DFT results

Within HSE06 with spin-orbit coupling, hexagonal AsKSn (P6_3mc) is found to have an overall uniaxial spin fraction at the conduction band minimum in HSE06 of 50 %, a HSE06+SOC band gap indirectness (E_dir − E_g) of 0.03 eV and a valley splitting energy at the top of the valence band with the HSE06 hybrid functional of 0.000 meV.

rhombohedral NaO6Pb4Rb3 (R3) was studied in HSE06 with spin-orbit coupling, where its overall uniaxial spin fraction at the conduction band minimum in HSE06 equals 46 %, its HSE06+SOC band gap indirectness (E_dir − E_g) equals 0.01 eV and its valley splitting energy at the top of the valence band with the HSE06 hybrid functional equals 0.000 meV.